Task: estimate the r2SCAN+U result for Sr₃Ni₂O₆ [R3̄c, no. 167] (for T = 600 K).
Answer: frequency below which heat is carried in 100 nm grains (50%) 74 cm-1 and frequency below which heat is carried in 100 nm grains (90%) 242 cm-1

Q: What does DFT (r2SCAN) give for BaTiTeO₆ [P3̄1c, no. 163] (for T = 600 K)?
A: The frequency below which heat is carried in 100 nm grains (50%) is 66 cm-1 and the frequency below which heat is carried in 100 nm grains (90%) is 254 cm-1.

Task: estimate the r2SCAN+rVV10 result for LuOI [P4/nmm, no. 129] (for T = 600 K).
Answer: frequency below which heat is carried in 100 nm grains (50%) 74 cm-1 and frequency below which heat is carried in 100 nm grains (90%) 454 cm-1

Task: estimate the DFT (r2SCAN) result for pyrochlore Y₂Ge₂O₇ (for T = 300 K).
Answer: frequency below which heat is carried in 100 nm grains (50%) 105 cm-1 and frequency below which heat is carried in 100 nm grains (90%) 331 cm-1

Task: estimate the r2SCAN+rVV10 result for BaCaAs₂ [P6̄m2, no. 187] (for T = 600 K).
Answer: frequency below which heat is carried in 100 nm grains (50%) 59 cm-1 and frequency below which heat is carried in 100 nm grains (90%) 98 cm-1

Task: estimate the r2SCAN+rVV10 result for Ba3In2P4 [C2/c] (at 300 K).
Answer: frequency below which heat is carried in 100 nm grains (50%) 38 cm-1 and frequency below which heat is carried in 100 nm grains (90%) 107 cm-1

Task: estimate the r2SCAN+rVV10 result for Pt2VS6 [P-1] (at 300 K).
Answer: frequency below which heat is carried in 100 nm grains (50%) 42 cm-1 and frequency below which heat is carried in 100 nm grains (90%) 107 cm-1

Q: What does DFT (r2SCAN) give for Ti(PO₄)F [C2/c, no. 15] (for T = 600 K)?
A: The frequency below which heat is carried in 100 nm grains (50%) is 96 cm-1 and the frequency below which heat is carried in 100 nm grains (90%) is 388 cm-1.